DFT results

V16Zn15BiO48 [#1]
functional: r²SCAN+U
unit cell volume: 874.4 Å³
number of formula units Z: 1

MgCs2SiS4 [#70]
functional: r²SCAN+rVV10
unit cell volume: 1955 Å³
number of formula units Z: 8

AlGaCu2S2Se2 [#5]
functional: r²SCAN
unit cell volume: 320.5 Å³
number of atoms in the cell: 16

Ti2InN [#194]
functional: GGA-PBE
unit cell volume: 116.4 Å³
number of atoms in the cell: 8
volume per atom: 14.55 Å³

Sn3NiFe2 [#65]
functional: HSE
remark: doubtful: the cell isn't fully relaxed
unit cell volume: 221.8 Å³
number of formula units Z: 2
volume per atom: 18.49 Å³

Mg4Pb2I11Br [#6]
functional: PBE+D3(BJ)
unit cell volume: 638.3 Å³
number of formula units Z: 1

CsKH6SnO6 [#146]
functional: DFT-LDA
unit cell volume (hexagonal axes, 45 atoms): 475.9 Å³

YLiBr2 [#194]
functional: HSEsol
unit cell volume (Z = 2): 175.3 Å³
volume per atom: 21.91 Å³